Calculated properties

With r2SCAN, we obtain for Ni6GaAs (P4/mmm, #123) a cell volume V (8 atoms) of 88.56 Å³.

With r2SCAN, we obtain for PNO (Cc, #9) a volume of the conventional unit cell (Z = 4) of 150.6 Å³.

Calculations on Sr2Pt2GaGe (P4mm, #99) with r2SCAN yield a volume of the conventional unit cell of 144.5 Å³, a number of atoms in the cell of 6 and a volume per atom of 24.08 Å³.

Calculations on CoBe5 (F-43m, #216) with r2SCAN yield a unit cell volume (Z = 4) of 191.3 Å³.